1. Ni3Ge2Si [Pmmn, No. 59]: r²SCAN unit-cell volume (12 atoms) 148.9 Å³
2. ZrGe5Ta2C2 [I4/mmm]: HISS unit cell volume 311.1 Å³, number of atoms in the cell 20
3. Ti3Au3Zn3AlGa2 [P-1, No. 2]: r²SCAN volume of the unit cell 187.4 Å³, number of formula units Z 1, volume per atom 15.62 Å³
4. Ge3S3SeTe2 [P31m, No. 157]: rVV10 cell volume V 217.4 Å³, number of formula units Z 1
5. Th2O3F2 [Cmmm]: r²SCAN unit cell volume (28 atoms) 430.4 Å³, volume per atom 15.37 Å³
6. KFeAuAs2 [I-4m2, No. 119]: GGA-PBE volume of the unit cell (Z = 2) 231.8 Å³
7. TiW2Al2 [P4/mbm, No. 127]: r2SCAN+SOC unit cell volume (10 atoms) 153.9 Å³
8. KNiPS4 [I4/mcm, No. 140]: r²SCAN unit cell volume 735.0 Å³, number of atoms in the cell 28
9. CdAgCu [Imma, No. 74]: GGA-PBEsol unit-cell volume 196.6 Å³, number of formula units Z 4
10. Fe2Pt4Ni3 [C2/m]: r²SCAN unit-cell volume 237.6 Å³, number of atoms in the cell 18
11. CaAlBSnO6 [R3, No. 146]: PET-OMat-S (machine-learned potential) volume of the unit cell (hexagonal axes) 369.5 Å³, number of atoms in the cell 30
12. Co3Be2Si [Immm, No. 71]: r²SCAN cell volume (Z = 4) 217.4 Å³